Simulation summary

According to r2SCAN+D3(BJ), NbMoS4 [#187] has a unit cell volume (Z = 1) of 111.9 Å³ and a volume per atom of 18.65 Å³.

According to r2SCAN+rVV10, La6GeAs5 [#12] has a unit cell volume of 709.2 Å³ and a number of atoms in the cell of 24.

According to EAM (force field), TiW2Al [#44] (remark: doubtful: it relaxed to a cell whose proportions differ from the given one's by over 8%) has a volume of the conventional unit cell (Z = 2) of 134.3 Å³.

At the HSE12 level, RuMnYGe2 [#22] shows a unit cell volume (Z = 4) of 353.2 Å³ and a volume per atom of 17.66 Å³.

According to r²SCAN, InVO4 [Cmcm] has a cell volume V (Z = 4) of 326.6 Å³.

At the r2SCAN+U level, CrIn2O3 [#12] shows a unit cell volume (Z = 4) of 469.0 Å³.

According to r2SCAN+rVV10, MoTa2S4Se2 [#187] has a unit cell volume (9 atoms) of 184.6 Å³.

At the GGA-PBEsol level, NbP [I41md] shows a volume of the conventional unit cell (Z = 4) of 124.3 Å³ and a volume per atom of 15.54 Å³.